{"formula": "rubidium vanadium oxide RbV4O8", "sg": "C2/m", "xc": "r²SCAN+U", "unit-cell volume (26 atoms) [Å³]": 296.1}
{"formula": "LuMg3N3O3Ti2", "sg": "C2/m", "xc": "HISS", "unit-cell volume [Å³]": 243.8, "number of formula units Z": 2}
{"formula": "famatinite-type Ga3InN4", "xc": "HSE06", "unit-cell volume [Å³]": 196.7, "number of formula units Z": 2, "volume per atom [Å³]": 12.29}
{"formula": "tantalum vanadium nitride TaV2N3", "sg": "R32", "xc": "MS-B86bl", "unit-cell volume (hexagonal axes) [Å³]": 169.3, "number of atoms in the cell": 18}
{"formula": "Pt-Au compound PtAu3", "sg": "Pmm2", "xc": "r²SCAN+SOC", "unit-cell volume [Å³]": 67.28, "number of formula units Z": 1}
{"formula": "barium zirconium tin oxide Ba2ZrSnO6", "sg": "P4/mmm", "xc": "rigid-ion Morse (force field)", "unit-cell volume (10 atoms) [Å³]": 144.3}
{"formula": "Na4ReN2S", "sg": "P4/mmm", "xc": "r2SCAN", "unit-cell volume [Å³]": 133.2, "number of atoms in the cell": 8}
{"formula": "rock-salt SnAs", "sg": "Fm-3m", "xc": "r²SCAN+D3(BJ)", "unit-cell volume [Å³]": 186.1, "number of atoms in the cell": 8, "volume per atom [Å³]": 23.26}
{"formula": "cesium terbium cadmium selenide CsTbCdSe3", "sg": "Cmcm", "xc": "r2SCAN", "unit-cell volume [Å³]": 772.3, "number of atoms in the cell": 24}
{"formula": "SrAl3Si", "sg": "I4mm", "xc": "BLYP", "unit-cell volume [Å³]": 230.4, "number of atoms in the cell": 10}
{"formula": "Y-Zn-Tl compound YZn2Tl", "sg": "Cmcm", "xc": "PET-OMAD-S (machine-learned potential)", "unit-cell volume [Å³]": 320.3, "number of formula units Z": 4}
{"formula": "Ni-Al compound Ni4Al", "sg": "I4/m", "xc": "EAM (force field)", "unit-cell volume (Z = 2) [Å³]": 109.8, "volume per atom [Å³]": 10.98}